Simulation summary

| formula | space group | system | theory | remark | result |
|---|---|---|---|---|---|
| monoclinic W₂Sr₃O₉ | C2/c, No. 15 | point defect Va_{O}, on the 8f position with (x, y, z) = (0.16, 0.01, 0.41) | HSE | further charges may be stable | transition level above valence band (+2/+1) 3.72 eV; transition level below conduction band (+2/+1) 0.58 eV; transition level above valence band (+1/0) 3.84 eV; transition level below conduction band (+1/0) 0.46 eV |
| zinc-blende aluminium arsenide | - | (Si_{Al} + O_{As}) complex | r²SCAN | - | transition level above valence band (+2/+1) -0.03 eV; transition level above valence band (+1/0) 0.52 eV |
| cassiterite (tin(IV) oxide) | - | (Zn_{Sn} + In_{Sn}) complex | PBE0 | the host may rearrange around In_Sn–Zn_Sn(-1) | transition level above valence band (-1/-2) 1.94 eV |
| triclinic InSe₃ | P1, No. 1 | point defect F_{Se}, 1a (0.56, 0.9, 0.86) | DD-RSH-CAM | - | transition level above valence band (+1/-1) 0.79 eV; transition level below conduction band (+1/-1) 0.79 eV |